When Zn2Cd2SSe2Te in Amm2, no. 38 is calculated with MACE-MPA-0 (machine-learned potential), the unit cell volume is 438.4 Å³, the number of formula units Z is 2 and the volume per atom is 27.40 Å³.

We ran r²SCAN+U on barium yttrium iron oxide (BaYFe2O5) in P4/mmm, no. 123 and found that its unit cell volume (Z = 1) is 115.4 Å³ and its volume per atom is 12.82 Å³.

When σ-Ni2P2O7 is calculated with r²SCAN+U+rVV10, the unit cell volume is 226.4 Å³ and the number of formula units Z is 2.

When NiCu2Hg in P4/mmm is calculated with PBEsol, the unit cell volume is 52.78 Å³, the number of atoms in the cell is 4 and the volume per atom is 13.20 Å³.

We ran PBE on strontium copper tungsten sulfide (Sr2CuWS6) in Fm-3m, no. 225 and found that its unit cell volume (Z = 4) is 869.2 Å³.

We ran r2SCAN on intermetallic TiRh4Ir in Cmmm, no. 65 and found that its unit cell volume (12 atoms) is 167.6 Å³.

We ran r²SCAN+rVV10 on NaCl-type LuBi and found that its unit cell volume (Z = 4) is 234.6 Å³.

We ran r²SCANh on Li2TiGeO5 in P4/nmm, no. 129 and found that its unit cell volume (Z = 2) is 191.7 Å³.

When LiClO4 in Pnma, no. 62 is calculated with PBEsol, the unit cell volume (24 atoms) is 288.5 Å³ and the volume per atom is 12.02 Å³.

We ran mBEEF on intermetallic NbVMn2 in Fm-3m, no. 225 and found that its unit cell volume (16 atoms) is 206.5 Å³ and its volume per atom is 12.91 Å³.

When Sn8CSi in I-4, no. 82 is calculated with HSE06, the unit cell volume (20 atoms) is 572.0 Å³.

When scheelite-type YVO4 in I41/a is calculated with r2SCAN, the unit cell volume (Z = 4) is 283.2 Å³.